RuOs2GaAlSi3 (P-1, #2), temperature: 300 by Boltzmann equation in r2SCAN => average frequency-normalised phonon broadening at 300 K at the r2SCAN level 1.1 %, wave-like tunneling fraction of the lattice thermal conductivity at 300 K from the Boltzmann transport equation with r2SCAN 8.74 %
BiFeO$_3$(11$\bar{2}$0)/CeO$_2$(110) interface by r2SCAN+rVV10 with HSE06 band edges => valence-band offset (film minus the substrate) 0.81 eV, conduction-band offset (film minus the substrate) 0.71 eV
purple plague (AuAl$_2$), (311)-oriented surface, 5.4 Å film by HSE06 => WF 4.46 eV
La2Co2O5 (Pnma) by r2SCAN+U => theoretical direct gap E$_g$^dir 2.49 eV
K6PaO6 (R-3) by r2SCAN => energy above the hull (EAH) 23 meV atom⁻¹, cohesive energy (E$_{coh}$) 4.28 eV atom⁻¹, density ρ 3.70 g cm⁻³, ΔE$_f$ with SOC -2.112 eV atom⁻¹
triclinic SrMoN$_3$ (No. 1), As-on-N substitution (AsN) (site 4 of 6), 1 in 18 by HSE06 (remark: doubtful: it includes the strain energy of another functional's geometry) => substitution energy 2.45 eV
CuAl2-type Ta$_2$Ni by r2SCAN => E$_{form}$ -0.25 eV atom⁻¹
MgAs2O4 (P42/mbc) by r2SCAN => bulk modulus divided by modulus of rigidity 2.01, longitudinal sound velocity 5.11 km s⁻¹, transverse sound velocity 2.79 km s⁻¹, Debye velocity 3.11 km s⁻¹, θ$_{Debye}$ 385 K, glass limit of κ$_{lat}$ 1.0 W/m·K
rhombohedral Ta$_2$O$_3$(SeO$_4$)$_2$ (No. 166) by r2SCAN+rVV10 shifted to the HSE06 gap => n(0) 1.91, ε$_{inf}$ 3.66, optical constant n at 589 nm 1.96, Δn (long-wavelength limit) 0.017, optical birefringence at 589 nm 0.027, Abbe number V$_d$ 29
hexagonal BaCaAs$_2$ (No. 187), +2% uniaxial strain along [1-100], other dimensions held by SG4 => lowest zone-centre optic mode frequency (negative when imaginary) 88.79 1/cm
Na2ZnGaF8 (Cmmm) by r2SCAN => total magnetic moment per atom 0.00 Bohr magnetons per atom
hexagonal Zr$_4$AuSnC$_2$ (No. 187) by r2SCAN => bulk modulus 142 GPa
orthorhombic Y$_7$Pt$_2$Se$_2$ (No. 44) by r2SCAN => mean Bader effective charge Q$_B$ of Y 1.35 e, mean Bader effective charge Q$_B$ of Pt -3.07 e, mean Bader effective charge Q$_B$ of Se -1.66 e
Au3Bi2Sb2 (C2/m) by r2SCAN+rVV10 => real part ε$_1$ of the complex permittivity for 633 nm light -13, imaginary dielectric function ε$_2$(633 nm) 20
tetragonal Li$_2$InGaTe$_4$ (No. 82) by r2SCAN+rVV10 => compression modulus 30 GPa
monoclinic C$_2$H$_4$K$_2$N$_2$O$_5$ (No. 14), H vacancy (VH), site 4e at 0.41 0.15 1.01, in equilibrium with the phases into which the crystal would decompose by r2SCAN+rVV10 with HSE06 band edges => formation energy with the Fermi level at midgap 1.66 eV
Ni3Be2Si (P-3m1), (10-12) surface, no spin by r2SCAN => WF 5.09 eV
NaGaSe2 (I-42d) by r2SCANh => V/N 26.3 A^3/atom
tetragonal Mn$_2$Ni (No. 141) by r2SCAN => PDOS(E$_F$) of manganese 3d orbitals per eV per atom of Mn 0.42, PDOS(E$_F$) of nickel 3d orbitals per eV per atom of Ni 0.39
a-BN:H (64 at.% B, 7 at.% N and 29 at.% H, ρ = 2.025 g/cm³) by r2SCAN+rVV10 (remark: a learned potential made the glass) => mean Born charge of B 0.18 e, mean Born charge of H -0.04 e, mean Born charge of N -1.68 e
trigonal KTlSe (No. 156) by r2SCAN+rVV10 => total magnetic moment per atom 0.00 Bohr magnetons per atom
tetragonal CdZn$_3$S$_4$ (No. 121) by r2SCAN+rVV10 => modulus of elasticity in shear 29 GPa, elastic modulus 77 GPa
hexagonal Mg$_3$Ir$_2$PdIn$_3$ (No. 189) by r2SCAN => absorptive part of the interband relative permittivity at 0.5 eV 84, absorptive part of the interband relative permittivity at 0.75 eV 41, absorptive part of the interband relative permittivity at 1 eV 38, absorptive part of the interband relative permittivity at 1.25 eV 32, absorptive part of the interband relative permittivity at 1.5 eV 24, absorptive part of the interband relative permittivity at 2 eV 12
orthorhombic Al$_4$NP$_2$Sb (No. 38), Pm order with 62% unlike pairs by r2SCAN => DOS near E$_F$ (about ±0.4 eV) 0.127 states/eV per atom, energy measured from that of the Pm ordering with an unlike-pair fraction of 46% 32.80 meV atom⁻¹